DFT results

r2SCAN predicts that As substituting for Po (site 2 of 2) in Cs3PoSe (P-6) (1 in 6) has an a of 9.743 Å, a lattice parameter c of 6.092 Å, an average distance from the impurity site to the 9 nearest atoms of 3.936 Å and a change in average atomic volume of -1.418 %.